Computed values

At the r2SCAN level, the Mg$_3$PtO$_2$(BO$_3$)$_2$(100) surface (C2/m) (outermost layer O, subsurface Mg, O and B, from the bulk band edges) shows a conduction band minimum below the vacuum level of 3.9 eV.